Computed values

Within SevenNet-l3i5 (machine-learned potential), cubic tungstic oxide (Pm-3m, No. 221) is found to have a volume of the conventional unit cell (Z = 1) of 57.62 Å³ and a volume per atom of 14.40 Å³.
Within DFT-PBEsol, monoclinic GaAl3N4 (C2/m, No. 12) is found to have a volume of the conventional unit cell (16 atoms) of 137.0 Å³.
trigonal Ti2AgCu3 (P3m1, No. 156) was studied in EAM (force field), where its volume of the conventional unit cell equals 90.82 Å³, its number of formula units Z equals 1 and its volume per atom equals 15.14 Å³.
chalcopyrite BeGeAs2 was studied in DFT-r2SCAN, where its volume of the conventional unit cell (Z = 4) equals 316.3 Å³.
orthorhombic Pt4Si7 (Pnma, No. 62) was studied in DFT-r2SCAN, where its volume of the conventional unit cell equals 714.1 Å³ and its number of atoms in the cell equals 44.
tetragonal FrScO2 (P4/nmm, No. 129) was studied in r2SCAN+rVV10, where its volume of the conventional unit cell (8 atoms) equals 160.2 Å³ and its volume per atom equals 20.03 Å³.
KHg4F5 (I4/mmm) was studied in DFT-r2SCAN, where its volume of the conventional unit cell (Z = 2) equals 366.0 Å³.
rhombohedral B2PSb (R3m, No. 160) was studied in DFT-r2SCAN, where its volume of the conventional unit cell (hexagonal axes) equals 178.0 Å³ and its number of formula units Z equals 3.